First-principles data

Compound & Symmetry & Method & Result \\
\hline
Ru$_{2}$HfGe & Fm$\bar{3}$m & DFT-r2SCAN & 11 component of the elastic stiffness tensor in Voigt notation 405 GPa; 12 component of the elastic stiffness tensor in Voigt notation 147 GPa; 44 component of the elastic stiffness tensor in Voigt notation 103 GPa \\
Gd$_{2}$BiAuO$_{6}$ & P$\bar{1}$ & DFT-r2SCAN & magnitude of m$_{s}$(Gd) with SOC 6.81 Bohr magnetons \\